First-principles data

crystal  space group  method  result
AuAg3  I4/mmm  DFT (r2SCAN)  energy above hull 0.0 meV/atom; cohesive energy 3.07 eV/atom; states at Fermi level 0.25 per eV per atom; unenhanced Sommerfeld coefficient 2.36 mJ/(mol K²); density 12.47 g/cm³; formation energy with spin-orbit coupling -0.056 eV/atom
FeMn22C6  Fm-3m  DFT (r2SCAN)  energy above hull 93 meV/atom; cohesive energy 4.17 eV/atom; states at Fermi level 0.58 per eV per atom; unenhanced Sommerfeld coefficient 39.7 mJ/(mol K²); density 7.22 g/cm³
Cs2Hg3CdF12  R-3m  DFT (r2SCAN)  energy above hull 59 meV/atom; cohesive energy 2.71 eV/atom; states at Fermi level 0.23 per eV per atom; unenhanced Sommerfeld coefficient 9.9 mJ/(mol K²); density 5.35 g/cm³; formation energy with spin-orbit coupling -1.913 eV/atom
Ni3Ca2  Immm  DFT (r2SCAN)  energy above hull 22 meV/atom; cohesive energy 3.72 eV/atom; states at Fermi level 0.57 per eV per atom; unenhanced Sommerfeld coefficient 6.70 mJ/(mol K²); density 4.81 g/cm³
TaHfMg  Cmme  DFT (r2SCAN)  energy above hull 93 meV/atom; cohesive energy 5.26 eV/atom; states at Fermi level 0.89 per eV per atom; unenhanced Sommerfeld coefficient 6.30 mJ/(mol K²); density 10.34 g/cm³; formation energy with spin-orbit coupling 0.084 eV/atom
Cu2Sc2Y  P4/mbm  DFT (r2SCAN)  energy above hull 103 meV/atom; cohesive energy 4.11 eV/atom; states at Fermi level 1.39 per eV per atom; unenhanced Sommerfeld coefficient 16.35 mJ/(mol K²); density 5.00 g/cm³
HfTiZnC  R3m  DFT (r2SCAN)  energy above hull 78 meV/atom; cohesive energy 5.65 eV/atom; states at Fermi level 0.50 per eV per atom; unenhanced Sommerfeld coefficient 4.76 mJ/(mol K²); density 8.51 g/cm³; formation energy with spin-orbit coupling -0.617 eV/atom
Cu2MnAlTe4  I-42m  r²SCAN+rVV10  energy above hull 30 meV/atom; cohesive energy 3.52 eV/atom; states at Fermi level 0.36 per eV per atom; unenhanced Sommerfeld coefficient 6.80 mJ/(mol K²); density 5.49 g/cm³; formation energy with spin-orbit coupling -0.327 eV/atom
Sn2AgLiSe4  Fmm2  r²SCAN+rVV10  energy above hull 72 meV/atom; cohesive energy 3.34 eV/atom; states at Fermi level 0.15 per eV per atom; unenhanced Sommerfeld coefficient 2.88 mJ/(mol K²); density 5.36 g/cm³; formation energy with spin-orbit coupling -0.517 eV/atom
NiSrSi  P21/c  DFT (r2SCAN)  energy above hull 0.0 meV/atom; cohesive energy 4.25 eV/atom; states at Fermi level 0.38 per eV per atom; unenhanced Sommerfeld coefficient 2.67 mJ/(mol K²); density 4.52 g/cm³
SnBa2SbS5  Cmc21  r²SCAN+rVV10  energy above hull 58 meV/atom; cohesive energy 4.24 eV/atom; states at Fermi level 0.20 per eV per atom; unenhanced Sommerfeld coefficient 4.23 mJ/(mol K²); density 4.58 g/cm³; formation energy with spin-orbit coupling -1.340 eV/atom
Nb4BaO6  P4/mmm  DFT (r2SCAN)  energy above hull 0.0 meV/atom; cohesive energy 6.74 eV/atom; states at Fermi level 0.21 per eV per atom; unenhanced Sommerfeld coefficient 5.5 mJ/(mol K²); density 6.96 g/cm³
Ba2Pd5Ag5  Pmmm  DFT (r2SCAN)  energy above hull 2 meV/atom; cohesive energy 3.60 eV/atom; states at Fermi level 0.22 per eV per atom; unenhanced Sommerfeld coefficient 6.1 mJ/(mol K²); density 8.98 g/cm³
CdBaIO6  P312  DFT (r2SCAN)  energy above hull 96 meV/atom; cohesive energy 3.57 eV/atom; states at Fermi level 0.63 per eV per atom; unenhanced Sommerfeld coefficient 13.41 mJ/(mol K²); density 5.27 g/cm³; formation energy with spin-orbit coupling -1.177 eV/atom
FeCo3  C2/m  DFT (r2SCAN)  energy above hull 10 meV/atom; cohesive energy 4.81 eV/atom; states at Fermi level 0.72 per eV per atom; unenhanced Sommerfeld coefficient 6.80 mJ/(mol K²); density 8.64 g/cm³
CrMo2Si  Ama2  DFT (r2SCAN)  energy above hull 64 meV/atom; cohesive energy 5.08 eV/atom; states at Fermi level 0.48 per eV per atom; unenhanced Sommerfeld coefficient 4.52 mJ/(mol K²); density 8.25 g/cm³
Co5GdP3  Pnma  DFT (r2SCAN)  energy above hull 0.0 meV/atom; cohesive energy 4.95 eV/atom; states at Fermi level 0.38 per eV per atom; unenhanced Sommerfeld coefficient 8.01 mJ/(mol K²); density 8.27 g/cm³
Co2FeNb  P4/mmm  DFT (r2SCAN)  energy above hull 147 meV/atom; cohesive energy 5.16 eV/atom; states at Fermi level 0.51 per eV per atom; unenhanced Sommerfeld coefficient 4.84 mJ/(mol K²); density 8.42 g/cm³
Mg15Sc4Y  P4/mmm  DFT (r2SCAN)  energy above hull 8 meV/atom; cohesive energy 2.33 eV/atom; states at Fermi level 0.86 per eV per atom; unenhanced Sommerfeld coefficient 40.6 mJ/(mol K²); density 2.25 g/cm³
Mg5SrGe2  Immm  DFT (r2SCAN)  energy above hull 43 meV/atom; cohesive energy 2.59 eV/atom; states at Fermi level 0.28 per eV per atom; unenhanced Sommerfeld coefficient 5.28 mJ/(mol K²); density 3.15 g/cm³
Fe9Hf2La  R-3m  DFT (r2SCAN)  energy above hull 66 meV/atom; cohesive energy 4.95 eV/atom; states at Fermi level 0.52 per eV per atom; unenhanced Sommerfeld coefficient 14.6 mJ/(mol K²); density 9.29 g/cm³; formation energy with spin-orbit coupling -0.069 eV/atom
Ca2ScO3  Immm  DFT (r2SCAN)  energy above hull 92 meV/atom; cohesive energy 5.92 eV/atom; states at Fermi level 0.28 per eV per atom; unenhanced Sommerfeld coefficient 3.90 mJ/(mol K²); density 3.79 g/cm³
Pt2NiCo  P4/mmm  DFT (r2SCAN)  energy above hull 7 meV/atom; cohesive energy 5.32 eV/atom; states at Fermi level 0.99 per eV per atom; unenhanced Sommerfeld coefficient 9.36 mJ/(mol K²); density 15.95 g/cm³; formation energy with spin-orbit coupling -0.125 eV/atom
AuRhSr2N  P4/mmm  DFT (r2SCAN)  energy above hull 0.0 meV/atom; cohesive energy 4.20 eV/atom; states at Fermi level 0.39 per eV per atom; unenhanced Sommerfeld coefficient 4.60 mJ/(mol K²); density 7.41 g/cm³; formation energy with spin-orbit coupling -0.741 eV/atom
Al2CrV8  C2/m  DFT (r2SCAN)  energy above hull 149 meV/atom; cohesive energy 4.42 eV/atom; states at Fermi level 0.62 per eV per atom; unenhanced Sommerfeld coefficient 16.1 mJ/(mol K²); density 5.67 g/cm³
AlZrSc2N  P4/mmm  DFT (r2SCAN)  energy above hull 36 meV/atom; cohesive energy 5.55 eV/atom; states at Fermi level 0.49 per eV per atom; unenhanced Sommerfeld coefficient 5.75 mJ/(mol K²); density 4.29 g/cm³
La2Rh2Ag  Immm  DFT (r2SCAN)  energy above hull 40 meV/atom; cohesive energy 4.94 eV/atom; states at Fermi level 0.63 per eV per atom; unenhanced Sommerfeld coefficient 7.40 mJ/(mol K²); density 8.75 g/cm³
ZnPt8Pd2  C2/m  DFT (r2SCAN)  energy above hull 9 meV/atom; cohesive energy 5.17 eV/atom; states at Fermi level 1.16 per eV per atom; unenhanced Sommerfeld coefficient 30.1 mJ/(mol K²); density 18.48 g/cm³; formation energy with spin-orbit coupling -0.151 eV/atom
NiGeAs4  P21/c  DFT (r2SCAN)  energy above hull 97 meV/atom; cohesive energy 3.41 eV/atom; states at Fermi level 0.25 per eV per atom; unenhanced Sommerfeld coefficient 3.54 mJ/(mol K²); density 6.63 g/cm³
AuPd2Si4  R-3m  DFT (r2SCAN)  energy above hull 152 meV/atom; cohesive energy 4.47 eV/atom; states at Fermi level 0.27 per eV per atom; unenhanced Sommerfeld coefficient 4.41 mJ/(mol K²); density 7.57 g/cm³; formation energy with spin-orbit coupling -0.154 eV/atom
NiCu5Zn2  Pbam  DFT (r2SCAN)  energy above hull 9 meV/atom; cohesive energy 3.48 eV/atom; states at Fermi level 0.37 per eV per atom; unenhanced Sommerfeld coefficient 6.96 mJ/(mol K²); density 8.99 g/cm³
Al5Ga6Mg  C2/m  DFT (r2SCAN)  energy above hull 105 meV/atom; cohesive energy 2.99 eV/atom; states at Fermi level 0.36 per eV per atom; unenhanced Sommerfeld coefficient 10.1 mJ/(mol K²); density 4.72 g/cm³